crystal; space group; method; result
hexagonal Gd2O3; P-3m1; GGA-PBEsol; unit cell volume (5 atoms) 69.41 Å³
CdZn₂Te₃; No. 156; GGA-PBE; "unit cell volume 188.8 Å³; number of formula units Z 1"
MnGe₂; No. 47; r²SCAN; unit cell volume (3 atoms) 49.47 Å³
CaZnSbF; No. 129; GGA-PBEsol; "unit cell volume (Z = 2) 154.6 Å³; volume per atom 19.33 Å³"
CrPd₂Cu₂; No. 12; r²SCAN; "unit cell volume (Z = 2) 135.6 Å³; volume per atom 13.56 Å³"
Hf₂CN₄; No. 164; r²SCAN; "unit cell volume 85.33 Å³; number of atoms in the cell 7"
La₃YPo₄; No. 221; HISS; unit cell volume (Z = 1) 280.9 Å³
B₄As₃P; No. 215; GGA-PBEsol; unit cell volume (Z = 1) 104.5 Å³
SrNi₅; No. 63; r²SCAN; "unit cell volume 362.4 Å³; number of formula units Z 4"
CdHg₂ZnTe₄; No. 25; GGA-PBE; "unit cell volume 278.1 Å³; number of formula units Z 1; volume per atom 34.76 Å³"
MgRh2Ga; Fm-3m; GGA-PBEsol; "unit cell volume 220.2 Å³; number of atoms in the cell 16"
Y₂Pt₆Al; No. 12; r²SCAN; "unit cell volume (18 atoms) 323.8 Å³; volume per atom 17.99 Å³"
NaLiHgF6; P312; DFT-LDA; unit cell volume (9 atoms) 109.4 Å³
YZr₃; No. 187; PET-OMat-S (machine-learned potential); unit cell volume (4 atoms) 100.8 Å³
RhCu; P4/nmm; MS0; "unit cell volume 49.97 Å³; number of formula units Z 2"
Sr4Sn2Bi5; P2/m; r²SCAN; unit cell volume (11 atoms) 385.5 Å³
VRuAs; F-43m; r²SCAN; unit cell volume (12 atoms) 190.1 Å³
Sc2Cr3O12; Ia-3d; r²SCAN; "unit cell volume (136 atoms) 2017 Å³; volume per atom 14.83 Å³"
Mn5O8; R-3m; r²SCAN+U; unit cell volume (hexagonal axes, Z = 3) 463.7 Å³
ordered Rb₃.₅K₀.₅HClBr₂; No. 8; PET-OMat-S (machine-learned potential); "unit cell volume 1211 Å³; number of atoms in the cell 32; volume per atom 37.85 Å³"
rhombohedral sodium metaniobate; No. 161; GGA-PBEsol; "unit cell volume (hexagonal axes) 357.9 Å³; number of atoms in the cell 30"
SnNbS₂Se₂; No. 156; optB88-vdW; "unit cell volume 141.8 Å³; number of formula units Z 1"
ordered Sn₀.₅Si₁.₅GeC; No. 38; GGA-PBEsol; "unit cell volume 260.3 Å³; number of atoms in the cell 16"
diantimony trisulfide; No. 70; MACE-MPA-0 (machine-learned potential); unit cell volume (80 atoms) 2321 Å³
Al₇NSb₆; No. 119; r²SCAN; "unit cell volume 719.0 Å³; number of atoms in the cell 28; volume per atom 25.68 Å³"
NaLiBaSnO₄; No. 82; r²SCAN; "unit cell volume 238.1 Å³; number of atoms in the cell 16"
rock-salt barium monosulfide; No. 225; HSEsol; unit cell volume (8 atoms) 255.5 Å³
TaNbMo₂; No. 12; SevenNet-0 (machine-learned potential); "unit cell volume 135.9 Å³; number of formula units Z 2"
PdPt₇Ge₂; No. 8; r²SCAN+rVV10; unit cell volume (20 atoms) 317.5 Å³
AlZr3N4; Pm-3m; r²SCAN; "unit cell volume 92.32 Å³; number of atoms in the cell 8; volume per atom 11.54 Å³"
Y₈As₃PSe₃; No. 166; r²SCAN+rVV10; unit cell volume (hexagonal axes, 45 atoms) 1130 Å³
2H graphite (carbon); -; r²SCAN+rVV10; "unit cell volume 34.89 Å³; number of atoms in the cell 4"